Sr2CaBi2 [P-3m1, no. 164] by r²SCAN + spin-orbit coupling => spin splitting ΔEVB 0.00 meV, valence-band spin-splitting strength αv 0.00 eV Å, spin splitting ΔCB 0.00 meV, conduction band spin splitting parameter αc 0.00 eV Å